compound  symmetry  method  remark  magnetic moment [μB per formula unit]
In7Re(BO3)8  P-1, No. 2  r2SCAN  the magnetic order is undecided  2.01
AuCu3-type TmPt3  -  RPBE  4f moments left out  0.00
AgFe2OF5  Imm2, No. 44  HSE06  -  0.00
Tl2NpI2Br4  C2/m, No. 12  r2SCAN+U  -  3.00
beryllium aluminum sulfide (Be4AlS5)  I-4, No. 82  r2SCAN  -  0.00
iron nickel boride (FeNiB)  Amm2, No. 38  PBE  another spin order may be lower  1.96
Co2Ni2Cu  R-3m  PBEsol  another spin order may be lower  4.41
Tl4O(CO3)  P-1  r2SCAN  -  0.00
iron zirconium ruthenium telluride (FeZr4Ru3Te4)  I-42m, No. 121  r2SCAN+rVV10  -  0.00
uranium copper germanide (UCu2Ge2)  P4/nmm, No. 129  r2SCAN  doubtful: the cells may be in different spin or electronic states, so their differences needn't come from the stated change; another spin order may be lower  2.62
Ba2OsH6  Fm-3m  r2SCAN  -  0.00
zirconium indium carbide (Zr3InC)  Pm-3m, No. 221  r2SCAN  -  0.00
BaLa3PS4  Cmc21, No. 36  PBE  -  0.00
PrOBr  P4/nmm, No. 129  PBE  4f moments left out  0.00
Fe2AuGa intermetallic  P4/mmm, No. 123  PBEsol  another spin order may be lower  4.85
Mg2FeClBr5  P3m1, No. 156  rVV10  another spin order may be lower  4.00